DFT results

crystal  symmetry  system  functional  interfacial work of adhesion to (111)-oriented copper, with both relaxation and energies from an ML potential rather than DFT [J/m²]
hexagonal PrIr4Ga  P-6m2, No. 187  partner: Cu(111), face: (0 0 1)  a learned potential, on a structure that it relaxed and DFT didn't  3.93